| compound | space group | method | remark | result |
|---|---|---|---|---|
| rhombohedral ZrPuAs2 | R-3m, No. 166 | r²SCAN | - | conventional cell volume (hexagonal axes) 271.4 Å³; number of atoms in the cell 12; volume per atom 22.62 Å³ |
| orthorhombic FeB | Cmcm, No. 63 | MACE-MPA-0 (machine-learned potential) | - | unit cell volume 62.60 Å³; number of atoms in the cell 8 |
| trigonal Bi2Ba3TeO9 | P-3c1, No. 165 | GGA-PBEsol | - | unit cell volume (Z = 2) 487.5 Å³ |
| orthorhombic IrTe2 | Pnnm, No. 58 | GGA-PBE | - | unit cell volume 151.9 Å³; number of atoms in the cell 6 |
| orthorhombic Cu3AgRu2 | Amm2, No. 38 | HSE | - | unit cell volume (12 atoms) 162.8 Å³; volume per atom 13.56 Å³ |
| trigonal SnAg | P3m1, No. 156 | r²SCAN | - | volume of the conventional unit cell 88.66 Å³; number of formula units Z 2 |
| cubic ZnBe3Se4 | P-43m, No. 215 | r²SCAN | - | cell volume (Z = 1) 148.6 Å³; volume per atom 18.57 Å³ |
| BiSeI | P21/m | SevenNet-0+D3(BJ) (machine-learned potential) | doubtful: it relaxed to a cell whose proportions differ from the given one's by over 8% | volume of the unit cell 202.7 Å³; number of formula units Z 2; volume per atom 33.79 Å³ |
| Au2ZrAl | P4/mmm | r²SCAN | - | cell volume (Z = 1) 70.67 Å³ |
| monoclinic VMo2S3Se3 | Cm, No. 8 | r²SCAN+D3(BJ) | - | unit cell volume (Z = 2) 339.6 Å³ |
| monoclinic Y2S3 | C2/m, No. 12 | r²SCAN | - | cell volume V 518.6 Å³; number of formula units Z 4; volume per atom 25.93 Å³ |
| Ta6FeNi | Pm-3 | SevenNet-l3i5 (machine-learned potential) | - | volume of the conventional unit cell (Z = 1) 134.3 Å³; volume per atom 16.78 Å³ |
| monoclinic ZnHgCuAgBr6 | C2, No. 5 | r²SCAN+rVV10 | - | unit cell volume (Z = 2) 554.8 Å³; volume per atom 27.74 Å³ |
| monoclinic Al4GaB3Sb8 | Cm, No. 8 | SevenNet-0 (machine-learned potential) | - | cell volume V (Z = 2) 793.6 Å³ |
| cubic InCu2Ca | Fm-3m, No. 225 | r²SCAN-L | - | volume of the conventional unit cell (Z = 4) 296.8 Å³; volume per atom 18.55 Å³ |
| rhombohedral GaInSe3 | R3m, No. 160 | r²SCAN+rVV10 | - | volume of the unit cell (hexagonal axes) 381.9 Å³; number of atoms in the cell 15 |
| PbMn2N3 | Cmcm | PET-OMat-S (machine-learned potential) | - | unit cell volume 340.6 Å³; number of formula units Z 4; volume per atom 14.19 Å³ |
| monoclinic AgCuC8N6 | Cm, No. 8 | rev-vdW-DF2 | - | volume of the conventional unit cell 467.7 Å³; number of atoms in the cell 32 |
| trigonal ZnCdMgO3 | P3m1, No. 156 | GGA-PBE | - | cell volume V (Z = 1) 82.61 Å³; volume per atom 13.77 Å³ |
| orthorhombic ZrCu | Cmcm, No. 63 | PET-MAD-S 1.6 (machine-learned potential) | - | unit cell volume (8 atoms) 140.2 Å³ |
| orthorhombic CoB | Cmcm, No. 63 | r²SCAN | - | unit-cell volume 60.99 Å³; number of atoms in the cell 8 |
| tetragonal Al2In2AsSb3 | P-4m2, No. 115 | r²SCAN | - | unit cell volume 242.9 Å³; number of formula units Z 1 |
| tetragonal MoO | I4/mmm, No. 139 | r²SCAN | - | unit cell volume (Z = 4) 105.8 Å³; volume per atom 13.22 Å³ |
| tetragonal Ni4TmB4 | P42/nmc, No. 137 | GGA-PBE | - | unit cell volume 177.3 Å³; number of atoms in the cell 18 |
| tetragonal Ti2CsTe3 | P4/mmm, No. 123 | r²SCAN | - | conventional cell volume 211.6 Å³; number of formula units Z 1 |
| Zn2Sc2S5 | P-3m1 | r²SCAN+rVV10 | - | conventional cell volume (9 atoms) 188.5 Å³ |
| monoclinic GeHfO4 | P21/m, No. 11 | GGA-PBEsol | - | volume of the conventional unit cell (Z = 2) 208.9 Å³; volume per atom 17.41 Å³ |
| tetragonal GaMg2AgTe4 | I-42m, No. 121 | r²SCAN+rVV10 | - | unit-cell volume 509.0 Å³; number of formula units Z 2 |
| monoclinic BiCdInBr2Cl4 | C2, No. 5 | r²SCAN | - | conventional cell volume (Z = 2) 599.2 Å³ |
| alpha-quartz SiO2 | P3221 | RPBE | - | unit cell volume (Z = 3) 126.0 Å³ |
| Pd2NiCd | Pmm2 | DFT-LDA | - | conventional cell volume 56.26 Å³; number of formula units Z 1; volume per atom 14.06 Å³ |
| tetragonal MoSrO4 | - | r²SCAN+rVV10 | - | cell volume 344.9 Å³; number of formula units Z 4 |